[rigid-ion Morse (force field)] strontium oxide (SrO) (space group P6₃/mmc, hexagonal): unit cell volume (Z = 2) = 68.66 Å³
[DFT (PBEsol)] MgGeO3 (space group C2/m): unit cell volume (20 atoms) = 217.6 Å³, volume per atom = 10.88 Å³